Computed values

Formula	Symmetry	Case	Method	E_form [eV/atom]
LaRhCuGaSn	P4/nmm	-	r2SCAN	-0.7
Y2Ag3	I4/mmm	-	r²SCAN+D3(BJ)-ATM	-0.3
Ge8S3Se3Te2	Cm	freestanding sheet, 1 layer	r²SCAN+rVV10	-0.1
CdMg3Se4	I-42m	-	MACE-MPA-0 (machine-learned potential)	-1.1